Q: What does r²SCAN give for NiIr14 [P42/mnm]?
A: The volume of the conventional unit cell (Z = 2) is 432.3 Å³.

Task: estimate the EAM (force field) result for Ni2PtCo2 [R3m, rhombohedral].
Answer: volume of the conventional unit cell (hexagonal axes, 15 atoms) 176.8 Å³

Q: What does AM05 give for Cd4RbP2As [P4/mmm, tetragonal]?
A: The volume of the conventional unit cell is 206.4 Å³ and the number of formula units Z is 1.

Q: What does GGA-PBEsol give for CrThS3 [Pnma, orthorhombic] (remark: not the ground state)?
A: The volume of the conventional unit cell (20 atoms) is 367.7 Å³.

Task: estimate the r2SCAN+rVV10 result for CdSiTe3 [P42/mnm, tetragonal].
Answer: volume of the conventional unit cell 695.2 Å³ and number of formula units Z 4

Task: estimate the r²SCAN result for NpThCN [P4/nmm, tetragonal].
Answer: volume of the conventional unit cell 136.1 Å³, number of formula units Z 2 and volume per atom 17.01 Å³

Task: estimate the SevenNet-l3i5+D3(BJ) (machine-learned potential) result for ScLuCCl2 [P2/m, monoclinic].
Answer: volume of the conventional unit cell (10 atoms) 192.0 Å³ and volume per atom 19.20 Å³

Task: estimate the GGA-PBE result for VRbBr3 [P63/mmc, hexagonal].
Answer: volume of the conventional unit cell (10 atoms) 322.6 Å³

Q: What does GGA-PBEsol give for α-Li3N?
A: The volume of the conventional unit cell is 43.36 Å³ and the number of formula units Z is 1.

Task: estimate the r2SCAN+rVV10 result for Au2NiAs2 [P-1, triclinic].
Answer: volume of the conventional unit cell 1330 Å³ and number of atoms in the cell 80

Task: estimate the r²SCAN result for Zn3ScY2 [P4/mmm, tetragonal].
Answer: volume of the conventional unit cell (6 atoms) 127.3 Å³

Q: What does GGA-PBEsol give for MgHg4STe4 [I-4m2]?
A: The volume of the conventional unit cell is 646.2 Å³ and the number of formula units Z is 2.

Task: estimate the LDA result for Rh2CuGe [Fm-3m].
Answer: volume of the conventional unit cell (Z = 4) 201.6 Å³

Q: What does r²SCAN give for Ni7Ge [Fm-3m, cubic]?
A: The volume of the conventional unit cell (Z = 4) is 345.9 Å³ and the volume per atom is 10.81 Å³.

Q: What does HSE give for GaAlZn4Ag2O8 [Amm2, orthorhombic]?
A: The volume of the conventional unit cell is 400.8 Å³ and the number of atoms in the cell is 32.

Q: What does r²SCAN give for ZnSiO3 [R3c, rhombohedral]?
A: The volume of the conventional unit cell (hexagonal axes) is 251.8 Å³ and the number of atoms in the cell is 30.

Q: What does r²SCAN give for IrGe [Pnma, orthorhombic]?
A: The volume of the conventional unit cell (8 atoms) is 125.2 Å³ and the volume per atom is 15.65 Å³.

Q: What does r²SCAN give for TiAl2Mg2BaSi2O12 [C2, monoclinic]?
A: The volume of the conventional unit cell (Z = 2) is 486.8 Å³.

Task: estimate the AM05 result for MgCd2ZnTe4 [P-42m].
Answer: volume of the conventional unit cell 260.1 Å³ and number of formula units Z 1

Q: What does PBEsol+D3(BJ) give for GaSrCsCl6 [P312, trigonal]?
A: The volume of the conventional unit cell is 292.0 Å³ and the number of formula units Z is 1.

Task: estimate the r²SCAN result for AlHgAg [P-3m1, trigonal].
Answer: volume of the conventional unit cell 113.4 Å³, number of atoms in the cell 6 and volume per atom 18.90 Å³

Task: estimate the MACE-MPA-0 (machine-learned potential) result for AuCa2O2I [R-3m, rhombohedral].
Answer: volume of the conventional unit cell (hexagonal axes) 397.2 Å³, number of formula units Z 3 and volume per atom 22.07 Å³

Q: What does r2SCAN+rVV10 give for TaO2I [Cmcm, orthorhombic]?
A: The volume of the conventional unit cell is 304.6 Å³ and the number of formula units Z is 4.

Task: estimate the GGA-PBEsol result for PdCaH [P213, cubic].
Answer: volume of the conventional unit cell (12 atoms) 177.4 Å³

Q: What does r²SCAN give for ThVN3 [R3c]?
A: The volume of the conventional unit cell (hexagonal axes, Z = 6) is 357.0 Å³.

Q: What does r²SCAN give for Sc3Ti4ReN8 [Cm]?
A: The volume of the conventional unit cell (32 atoms) is 323.5 Å³ and the volume per atom is 10.11 Å³.

Q: What does SevenNet-0 (machine-learned potential) give for K3RbC4O4 [Amm2, orthorhombic]?
A: The volume of the conventional unit cell is 489.5 Å³, the number of atoms in the cell is 24 and the volume per atom is 20.40 Å³.

Q: What does r2SCAN+rVV10 give for LaGaBiSb [C2221]?
A: The volume of the conventional unit cell is 457.6 Å³ and the number of formula units Z is 4.

Task: estimate the r2SCAN+rVV10 result for RuNaP3 [P213, cubic].
Answer: volume of the conventional unit cell (20 atoms) 360.8 Å³

Q: What does GGA-PBEsol give for Si3As4 [P-43m, cubic]?
A: The volume of the conventional unit cell (7 atoms) is 148.4 Å³ and the volume per atom is 21.19 Å³.

Task: estimate the r²SCAN result for Al3CoRe4 [P4/mmm, tetragonal].
Answer: volume of the conventional unit cell (Z = 1) 108.6 Å³

Task: estimate the r2SCAN+rVV10 result for tetragonal Mo2B [I4/mcm, tetragonal].
Answer: volume of the conventional unit cell (Z = 4) 144.8 Å³